Sr2MnPt2 (Immm) was studied in r2SCAN meta-GGA, where its mean Bader basin volume (Sr) equals 19.5 Å³, its mean Bader basin volume (Mn) equals 19.9 Å³ and its mean Bader basin volume (Pt) equals 30.5 Å³.

Within r2SCAN meta-GGA, tetragonal Pt₇InBi₂P₂ (#139) is found to have a mean Bader basin volume (Pt) of 19.9 Å³, a mean Bader basin volume (In) of 13.1 Å³, a mean Bader basin volume (Bi) of 23.8 Å³ and a mean Bader basin volume (P) of 14.9 Å³.